compound, space group, system, method, remark, result, observed
(010)-oriented InSe3Y surface, "Cmc21, no. 36", -, r2SCAN+rVV10, -, surface ionisation energy 6.51 eV, -
Y3ZrO6, R-3, "(01-12) surface, ending in YO2 over Y, from the bulk band edges", r2SCAN, -, surface ionisation energy 3.38 eV, -
(10-10)-oriented Ca5FP3 surface, "P63/mcm, no. 193", "top layer P, then Ca, from the bulk band edges", HSE06, -, surface ionisation energy 4.10 eV, -
(100)-oriented In4Se3 surface, "Pnnm, no. 58", "top layer In, then In and InSe, from the bulk band edges", HSE06, -, surface ionisation energy 4.36 eV, -
(311)-oriented half-Heusler AuScSn surface, "F-43m, no. 216", "top layer a half-occupied layer of Au, then Sn, from the bulk band edges", HSE06, -, surface ionisation energy 4.10 eV, -
Se8Ti3Zr, -, "neutral missing Se atom (next to 2 Ti and 1 Zr) in a sheet, supercell of 36 atoms", HISS, doubtful, ionisation energy 6.21 eV, -
(010)-oriented Cs2MgS2 surface, "Ibam, no. 72", -, r2SCAN, -, surface ionisation energy 3.33 eV, -
(11-20)-oriented Ca2O6SnZr surface, "R3, no. 146", "top layer O, then O and O, from the bulk band edges", r2SCAN, -, surface ionisation energy 6.76 eV, -
(010)-oriented CaGa2S4 surface, "Fddd, no. 70", "top layer S, then 2 Ca, from the bulk band edges", r2SCAN, -, surface ionisation energy 5.84 eV, -
(010)-oriented BeGa2N4Si surface, "Pc, no. 7", -, r2SCAN, -, surface ionisation energy 5.89 eV, -
(101)-oriented Ruddlesden–Popper NaO4PrTi surface, -, "top layer O, then Pr, from the bulk band edges", HSE06, 4f levels left out, surface ionisation energy 5.93 eV, -
BaMgS2, Pmmn, "(100) surface, 12.5 Å film", mBEEF, -, surface ionisation energy 5.15 eV, -
wurtzite GaSb, P63mc, "(21-30) surface, ending in GaSb over GaSb, from the bulk band edges", HSE06, -, surface ionisation energy 4.62 eV, GaSb (F-43m): surface ionisation energy = 4.76 eV
(101)-oriented HgTe3Zn2 surface, "Cc, no. 9", "top layer Te, then HgZn2Te, from the bulk band edges", HSE06, -, surface ionisation energy 5.48 eV, -
(010)-oriented Br4Cs2Zn surface, "Pnma, no. 62", "top layer Br, then Cs2ZnBr2, from the bulk band edges", HSE06, -, surface ionisation energy 7.28 eV, -
monoclinic AlNbO4, C2/m, "(010) surface, ending in AlNbO4 over AlNbO4, from the bulk band edges", r2SCAN, -, surface ionisation energy 7.31 eV, -
AgCuGa2O4, P-6m2, "(10-11) surface, ending in half a plane of Ga over O, from the bulk band edges", HSE06, -, surface ionisation energy 4.85 eV, -
(021)-oriented Al7InN8 surface, "Cm, no. 8", "top layer Al4N3, then N, from the bulk band edges", r2SCAN, -, surface ionisation energy 6.21 eV, -
(0001)-oriented F6PdZr surface, "R-3, no. 148", "top layer a half-occupied layer of Pd, then 3 F, from the bulk band edges", r2SCAN, -, surface ionisation energy 8.23 eV, -
La2SiO5, P21/c, "(010) surface, ending in O over La, from the bulk band edges", r2SCAN, -, surface ionisation energy 6.16 eV, -
(001)-oriented Ba2MgO7Si2 surface, "P-421m, no. 113", "top layer 2 Ba, then 2 O, from the bulk band edges", HSE06, -, surface ionisation energy 4.04 eV, -
Sr6Y2Al4O15, C2, "(001) surface, ending in Sr over O, from the bulk band edges", HSE06, -, surface ionisation energy 5.49 eV, -
(10-10)-oriented 2H-AlAuO2 surface, -, "top layer AuO2, then 2 Al, from the bulk band edges", r2SCAN, -, surface ionisation energy 5.18 eV, -
(010)-oriented Ge5Te6 surface, "C2/c, no. 15", -, r2SCAN, -, surface ionisation energy 4.65 eV, -